Cu1 Lu3 O6 in P-1, no. 2 (+1.5% [010] uniaxial strain) was studied in DFT (PBEsol) (remark: doubtful), where its hole effective mass (harmonic mean over directions) equals 1.286 m_e.
Br1 Cd1 Cl5 Fr2 Mn1 in Cm, no. 8 was studied in r2SCAN meta-GGA (remark: doubtful), where its hole effective mass (harmonic mean over directions) equals 3.053 m_e.
Within r2SCAN+D3(BJ), Mo3 S1 Se5 in Cm, no. 8 (-0.75% (001) biaxial strain) is found to have a hole effective mass (harmonic mean over directions) of 0.851 m_e, an energy relative to the unstrained structure of 1.089 meV/atom and a half-trace of the in-plane stress tensor (compression negative) of -1.003 GPa.
Within rev-vdW-DF2, Au4 H4 S1 Se3 in Cm, no. 8 is found to have a hole effective mass (harmonic mean over directions) of 0.387 m_e.
Within r2SCAN meta-GGA, Al2 Au2 S3 Se1 in C2, no. 5 is found to have a hole effective mass (harmonic mean over directions) of 0.720 m_e, a polycrystalline shear modulus in the Voigt-Reuss-Hill approximation of 17.87 GPa, a Young's modulus (Voigt–Reuss–Hill average) of 45.91 GPa, a Poisson's ratio from the Hill-averaged bulk and shear moduli of 0.284 and an isotropic aggregate VP of 3.163 km s⁻¹.
Within rMS-RPBEl, Li3 P1 Se4 in Pmn2_1, no. 31 ((010) in-plane biaxial strain of -2.4%, no out-of-plane cell relaxation) (remark: doubtful) is found to have a hole effective mass (harmonic mean over directions) of 1.303 m_e.
Cs2ScCoBr6 in P-3m1 was studied in DFT (PBEsol) (remark: doubtful), where its hole effective mass (harmonic mean over directions) equals 6.818 m_e.
Br4 Cl2 K1 V1 in I-4m2, no. 119 was studied in DFT-LDA, where its hole effective mass (harmonic mean over directions) equals 1.247 m_e and its highest Γ-point phonon frequency of the simulation cell equals 390.0 cm^-1.